Calculations on paramontroseite VO2 [Pnma] (-1.6% biaxial strain in the (010) plane) with PBEsol+DMFT yield an electronic specific-heat coefficient γ of 26.166 mJ/(mol K²).
Calculations on BaRhIrGa2 [P4/nmm] with r2SCAN yield a convex hull distance ΔE_hull of 97 meV/atom, a cohesive energy of 4.66 eV atom⁻¹, a density of states at the Fermi energy of 0.42 per eV per atom, a bare Sommerfeld coefficient of 5.00 mJ/(mol K²), a crystallographic density D_x of 9.45 g/cm³ and an E_form (SOC) of -0.588 eV atom⁻¹.
With r2SCAN, we obtain for 6H-perovskite Ba₃O₉Sb₂Zn a C_V,m at 50 K of 75 J/(mol K), a C_V,m at 100 K of 162 J/(mol K), a C_V,m at 200 K of 258 J/(mol K), a C_V,m at 298 K of 306 J/(mol K), a C_V,m at 600 K of 352 J/(mol K) and a C_V,m at 1000 K of 366 J/(mol K).
Calculations on TaNbNi [Ima2] with r2SCAN yield a convex hull distance ΔE_hull of 3 meV/atom, a cohesive energy of 6.56 eV atom⁻¹, a density of states at the Fermi energy of 1.02 per eV per atom, a bare Sommerfeld coefficient of 7.23 mJ/(mol K²), a crystallographic density D_x of 11.86 g/cm³ and an E_form (SOC) of -0.214 eV atom⁻¹.
With r2SCAN, we obtain for Pd₂PtV [P4/mmm, no. 123] a convex hull distance ΔE_hull of 21 meV/atom, a cohesive energy of 5.01 eV atom⁻¹, a density of states at the Fermi energy of 0.95 per eV per atom, a bare Sommerfeld coefficient of 8.96 mJ/(mol K²), a crystallographic density D_x of 12.99 g/cm³ and an E_form (SOC) of -0.366 eV atom⁻¹.
Calculations on La4CoGa [C2/c] with r2SCAN yield a convex hull distance ΔE_hull of 57 meV/atom, a cohesive energy of 4.10 eV atom⁻¹, a density of states at the Fermi energy of 0.90 per eV per atom, a bare Sommerfeld coefficient of 12.72 mJ/(mol K²) and a crystallographic density D_x of 6.45 g/cm³.
With r2SCAN, we obtain for Al₃RhSc₆ [P2₁/m, no. 11] a convex hull distance ΔE_hull of 48 meV/atom, a cohesive energy of 4.53 eV atom⁻¹, a density of states at the Fermi energy of 0.69 per eV per atom, a bare Sommerfeld coefficient of 16.3 mJ/(mol K²) and a crystallographic density D_x of 3.80 g/cm³.
Calculations on D022 Al₃Ti with PBEsol+DMFT yield an electronic specific-heat coefficient γ of 4.492 mJ/(mol K²).